At the r2SCAN+rVV10 level, L21 Co2NbAl shows a net magnetic moment of 2.0 μB/formula unit. At the DFT-HSE06 level, triclinic Pd2Sc23Ga7O48 in #1 shows a net magnetic moment of 0.00 μB/formula unit. According to r2SCAN+rVV10, Hf2InC MAX phase has a net magnetic moment of 0.00 μB/formula unit. At the DFT-PBEsol level, monoclinic Mo3CrN4 in #10 shows a net magnetic moment of 0.00 μB/formula unit. At the DFT-HSE06 level, orthorhombic CsYZnTe3 in #63 shows a net magnetic moment of 0.00 μB/formula unit. According to PBEsol+SOC, tetragonal FeSb2 in #140 has a net magnetic moment of 1.93 μB/formula unit. According to DFT (LDA), rhombohedral ScIr4In4 in #166 has a net magnetic moment of 0.00 μB/formula unit. According to r2SCAN+U, triclinic SrCr2(P2O7)2 in #2 has a net magnetic moment of 6.00 μB/formula unit. At the DFT-PBEsol level, hexagonal Gd3O in #182 (remark: another spin order may be lower) shows a net magnetic moment of 22.62 μB/formula unit. At the DFT-r2SCAN level, cubic LaMnO3 in #204 shows a net magnetic moment of 4.0 μB/formula unit. According to DFT-r2SCAN, trigonal Mg2ZnP2 in #156 has a net magnetic moment of 0.00 μB/formula unit. At the LDA+SOC level, trigonal Li2UN2 in #164 (remark: other calculations of this phase find no net moment) shows a net magnetic moment of 0.82 μB/formula unit.